DFT results

Crystal; Space group; Case; Theory; Result
SrWO4(001) grown on K2HgO2(001); -; -; r2SCAN+rVV10; "work of separation 0.53 J/m²; shortest distance across 2.64 Å; interface dipole 2.25 eV"
intermetallic Sr2Al3; Fdd2, orthorhombic; -; r2SCAN; states at the Fermi level 0.65 per eV per atom
yttrium gallium germanide (YGaGe); I41md, tetragonal; -; r2SCAN; volume 21 Å³ per atom
CuYTeS; P21/c, monoclinic; substitutional magnesium impurity at the copper site, in the growth that favours it most; r2SCAN with HSE06 band edges; formation energy with Fermi level in mid gap 1.04 eV
Pb2CdS2Se; Imm2; +1.5% shear strain between [001] and [100]; GW (G0W0 from HSE06); calculated band gap 1.3 eV
intermetallic NiRhCuIn; F-43m, cubic; -; r2SCAN; "plasma frequency 4.90 eV; rms Fermi velocity 7.54 ×10⁵ m/s; resistivity times mean free path 15.6 ×10⁻¹⁶ Ω m²"
rubidium auride (RbAu); Pm-3m, cubic; -; r2SCAN; "strongest infrared line 71 cm-1; strongest infrared line's intensity 64.5 km/mol; total infrared intensity 64.5 km/mol; highest polar longitudinal frequency 90 cm-1"
calcium rhodium platinum antimonide (Ca2RhPt3Sb4); P-4m2, tetragonal; -; r2SCAN; states at the Fermi level 0.58 per eV per atom
CoNi3; I4/mmm; -; PET-OMat-S (machine-learned potential); lowest optical phonon at the zone centre (negative if imaginary) 207.6 cm⁻¹
iron indium oxide (FeInO); P4/mmm, tetragonal; -; r2SCAN+rVV10; states at the Fermi level 0.38 per eV per atom
intermetallic Tl8Bi; I4/mmm, tetragonal; -; r2SCAN; "field gradient Vzz (Bi) -13.5 ×10²¹ V/m²; field gradient's asymmetry (Bi) 0.00; quadrupole coupling size (Bi) 137 MHz; highest NQR line (Bi) 22.9 MHz"
molybdenum monocarbide (MoC); Cmcm, orthorhombic; at 12 GPa; PBEsol; lowest optical phonon at the zone centre (negative if imaginary) 138.3 cm⁻¹